Simulation summary

tetragonal YSi₂, substitutional Ag impurity at the Y site (Ag_Y), 1 out of 18 by PET-OMat-S (machine-learned potential) -> energy of substitution 3.66 eV